DFT results

| Crystal | Space group | Case | Functional | Volume per atom [Å3/atom] |
|---|---|---|---|---|
| LuThPt2 | Amm2 | - | r2SCAN | 22.7 |
| V2CuSi | P4/mmm | - | rMS-RPBEl | 12.5 |
| Sc1.75Gd0.25O3 | Ia-3 | random alloy | r2SCAN | 12.3 |
| CdHg3Zn4Se8 | P3m1 | -1.6% isotropic strain within the (10-10) plane | Stillinger-Weber (force field) | 24.8 |